Calculated properties

| compound | symmetry | theory | phonon contribution to the entropy (T = 50 K) [J/(mol K)] | phonon contribution to the entropy (T = 100 K) [J/(mol K)] | phonon contribution to the entropy (T = 200 K) [J/(mol K)] | phonon contribution to the entropy (T = 298 K) [J/(mol K)] | phonon contribution to the entropy (T = 600 K) [J/(mol K)] | phonon contribution to the entropy (T = 1000 K) [J/(mol K)] |
|---|---|---|---|---|---|---|---|---|
| RbHoSe$_2$ | No. 166 | r2SCAN+rVV10 | 25.6 | 70.0 | 130.8 | 168.8 | 237.6 | 288.4 |
| Rb$_2$CoSe$_2$ | No. 72 | r2SCAN+rVV10 | 42.0 | 99.5 | 175.0 | 223.0 | 308.5 | 372.0 |
| Cd$_3$O$_2$S | No. 9 | r²SCAN | 32.4 | 74.4 | 141.0 | 190.8 | 288.6 | 363.0 |
| YCu$_3$S$_3$ | No. 162 | r²SCAN | 28.0 | 83.3 | 173.6 | 235.9 | 353.5 | 441.7 |